Simulation summary

## A15 V3Sb [Pm-3n]
PET-OMAD-S (machine-learned potential) results
bulk modulus: 177 GPa

## hafnium zirconium boride (HfZr₂B₆) [R-3m]
DFT-PBEsol results
bulk modulus: 256 GPa

## CaCS₃ [R-3c]
DFT-PBEsol results
bulk modulus: 39 GPa

## Ti2MoRu [P4/mmm]
PET-MAD-S 1.6 (machine-learned potential) results
bulk modulus: 167 GPa

## delafossite AgInO2 [R-3m]
DFT-PBEsol results
bulk modulus: 125 GPa

## HfRhPd2 [P4/mmm]
DFT-r2SCAN results
bulk modulus: 209 GPa

## Lu₃In intermetallic [Pm-3m]
DFT-r2SCAN results
bulk modulus: 57 GPa

## alpha-uranium trioxide [P-3m1]
DFT-r2SCAN results
bulk modulus: 187 GPa

## tantalum molybdenum nitride (TaMo₂N₃) [P-62m]
DFT-r2SCAN results
bulk modulus: 362 GPa

## lanthanum uranium nitride (La₂UN₃) [Immm]
DFT-r2SCAN results
bulk modulus: 128 GPa

## ordered Mg₀.₅Zn₀.₅O [R3m], ε_[11-20] = +2.25%, uniaxial
DFT-PBEsol results
bulk modulus: 129 GPa

## ScAu₂ intermetallic [I4/mmm]
PET-OMAD-S (machine-learned potential) results
bulk modulus: 129 GPa

## rubidium mercury scandium fluoride (RbHgScF₆) [Pmmm]
r²SCAN+rVV10 results
bulk modulus: 34 GPa

## lithium tungstate-IV
DFT-r2SCAN results
bulk modulus: 79 GPa

## TiRu₃Al₂ intermetallic [P-3m1]
DFT-PBEsol results
bulk modulus: 226 GPa

## fcc nickel
DFT-PBE results
bulk modulus: 199 GPa
lab value: bulk modulus = 177.3 GPa (soft)

## hafnium tantalum silicide (HfTaSi) [Ima2]
MACE-MPA-0 (machine-learned potential) results
bulk modulus: 189 GPa

## Sr₂Bi intermetallic [I4/mmm]
DFT-PBEsol results
bulk modulus: 27 GPa

## scandium chromium boride (ScCrB₃) [Cmcm], spin-restricted
DFT-r2SCAN results
bulk modulus: 235 GPa

## thallium calcium oxide (Tl₂Ca₄O₅) [P-3m1]
r²SCAN+rVV10 results
bulk modulus: 63 GPa

## Nb9Ru7 [Pm-3m]
DFT-PBE results
bulk modulus: 227 GPa

## ordered BeSe₀.₂₅S₀.₇₅ [P-43m]
DFT-PBEsol results
bulk modulus: 92 GPa

## Gd₄AuBi₃ intermetallic [Pm-3m]
DFT-r2SCAN results
bulk modulus: 58 GPa

## magnesium bismuth antimonide (Mg₆BiSb₃) [Cm]
DFT-PBEsol results
bulk modulus: 44 GPa

## rubidium azide [P4/mmm]
PET-MAD-S 1.6+D3(BJ) (machine-learned potential) results
bulk modulus: 22 GPa
lab value: RbN3 (I4/mcm): bulk modulus = 24 GPa

## fluorite-type lutetium dihydride [Fm-3m]
PET-OMAD-S (machine-learned potential) results
bulk modulus: 109 GPa

## zinc-blende indium antimonide
PET-OMAD-S (machine-learned potential) results
bulk modulus: 49 GPa
lab value: bulk modulus = 47 GPa (zincblende)

## copper oxide (Cu₄O₃) [I4₁/amd]
DFT-PBE results
bulk modulus: 119 GPa

## wurtzite InN [P63mc], at 6 GPa
DFT-PBEsol results
bulk modulus: 162 GPa
lab value: InN (wurtzite, P63mc) at ambient pressure: bulk modulus = 144 GPa (X-ray diffraction)

## zirconium platinum beryllium silicide (Zr₂Pt₂BeSi) [Pmc2₁]
DFT-r2SCAN results
bulk modulus: 184 GPa

## lead silicide (PbSi₉) [I-4]
DFT-PBE results
bulk modulus: 78 GPa

## Y₃CuAu₂ intermetallic [P-3m1]
DFT-PBEsol results
bulk modulus: 90 GPa